Formula, Symmetry, Theory, Shear modulus [GPa], Young's modulus [GPa]
BaSr3Ga2Nb2O12, P4/nmm, DFT (r2SCAN), 99, 250